Calculated properties

At the r2SCAN level, Hg2Zn2OF6 (Fd-3m) shows an energy above hull of 0.0 meV/atom, a cohesive energy of 3.06 eV/atom, a density of 7.76 g/cm³ and a formation energy with spin-orbit coupling of -1.959 eV/atom.

At the HSE06 level, a (11-20) film of ScVB4 (about 8 Å thick, with Ti for the outermost Sc) shows a calculated band gap of 0.00 eV.

According to r2SCAN+D3(BJ), an I(Se) center in Mo2S2SeTe (P-6m2) (1 in 6) has a net spin moment of the cell of 0.994 μB and a largest spin moment on one atom of 0.230 μB.

At the r2SCAN level, Sr2ZnGa3Ge4 (P-4m2) shows an electrons per atom (filled shells, Ge 4s) of 1.4, a band centre from the Fermi level (filled shells, Ge 4s) of -8.62 eV, an electrons per atom (filled shells, Ge 4p) of 3.1 and a band centre from the Fermi level (filled shells, Ge 4p) of -3.29 eV.

According to r2SCAN, La2Pt4Ge3P (P-4m2) has a nearest neighbours (Pt–Ge) of 2.47 Å, a nearest neighbours (Pt–P) of 2.47 Å and a nearest neighbours (La–Ge) of 3.25 Å.

At the PBE+D3 level, BeAl2O4 (Pnma) shows a bulk modulus of 222 GPa. As measured, it has a bulk modulus of 242 GPa.

At the r2SCAN level, PtGe2 (Pnnm) shows a density of states within about 0.2 eV of the Fermi level of 0.349 states/eV per atom, a shear modulus (Hill average) of 60.53 GPa, a Young's modulus (Hill average) of 156.9 GPa, a Poisson's ratio (Hill average) of 0.296, a longitudinal speed of sound in a polycrystal of 4.428 km/s and a transverse speed of sound in a polycrystal of 2.384 km/s.

At the r2SCAN level, Ba4Ti11O26 (P1) shows an electron density of states mass of 11 m_e, an effective density of conduction states at 300 K of 9.4e+20 per cm³, a distance to the next conduction band of 0.04 eV, a hole mass of 10 m_e, a hole density of states mass of 9.6 m_e and an effective density of valence states at 300 K of 7.4e+20 per cm³.